First-principles data

Task: estimate the r2SCAN with HSE06 band edges result for a Li-on-Cd substitution in monoclinic CdCu2SiSe2S2 (C2, #5) (in the growth that favours it most).
Answer: midgap formation energy -0.06 eV

Q: What does r2SCAN+rVV10 with HSE06 band edges give for a N-on-Se substitution in orthorhombic tetraindium triselenide (In4Se3) (Pnnm, #58) (site 4g at 0.35 0.1 0, in the growth that favours it most)?
A: The midgap formation energy is 1.57 eV.

Q: What does r2SCAN with HSE06 band edges give for an O vacancy in orthorhombic diantimony trioxide (Sb2O3) (Pccn, #56) (site 4c at 0.25 0.25 0.52, in the growth that favours it most) (remark: further charges may be stable)?
A: The midgap formation energy is 0.36 eV.

Q: What does r2SCAN with HSE06 band edges give for a Zn vacancy in β-NaFeO2-type zinc germanium dinitride (in equilibrium with the phases into which the crystal would decompose)?
A: The midgap formation energy is 4.73 eV.

Task: estimate the r2SCAN+rVV10 with HSE06 band edges result for a Sb vacancy in stibnite antimony(III) sulfide (site 4c at 0.03 0.25 0.17, in the growth that favours it most).
Answer: midgap formation energy 0.39 eV

Task: estimate the r2SCAN with HSE06 band edges result for the Ag self-interstitial in tetragonal CdAg2O4 (I4_1/a, #88) (in equilibrium with the phases into which the crystal would decompose) (remark: further charges may be stable).
Answer: midgap formation energy 2.12 eV

Q: What does r2SCAN+rVV10 with HSE06 band edges give for a N-on-Te substitution in monoclinic MgCu2SiTe3S (Cm, #8) (site 4b at 0.13 0.24 0.74, in the growth that favours it most) (remark: further charges may be stable)?
A: The midgap formation energy is 2.55 eV.

Q: What does r2SCAN with HSE06 band edges give for a H interstitial in tetragonal Sn2BeMgP4 (I-4, #82) (in the growth that favours it most)?
A: The midgap formation energy is 1.49 eV.

Q: What does r2SCAN+rVV10 with HSE06 band edges give for a Br-on-S substitution in rhombohedral indium(II) sulfide (InS) (R3m, #160) (site 3a at 0 0 0.29, in the growth that favours it most)?
A: The midgap formation energy is 0.55 eV.

Task: estimate the r2SCAN with HSE06 band edges result for a Ge-on-Ti antisite in monoclinic TiGeO4 (P2_1/c, #14) (in the growth that favours it most) (remark: Its formation energy is below zero at every Fermi level, so either the crystal takes up this defect in bulk, or a competing phase that would limit it isn't listed).
Answer: midgap formation energy -0.30 eV

Task: estimate the r2SCAN+rVV10 with HSE06 band edges result for a Nb-on-Hf substitution in hexagonal hafnium(IV) sulfide (HfS2) (P6_3/mmc, #194) (in the growth that favours it most).
Answer: midgap formation energy 0.76 eV

Task: estimate the r2SCAN with HSE06 band edges result for the Sb self-interstitial in cubic Au3Y3Sb4 (I-43d, #220) (in the growth that favours it most) (remark: further charges may be stable).
Answer: midgap formation energy 2.71 eV